Simulation summary

1. Sc₃Ge₅ (space group No. 43): r2SCAN meta-GGA imaginary dielectric function ε2 (interband only) at 3 eV 18, imaginary dielectric function ε2 (interband only) at 5 eV 11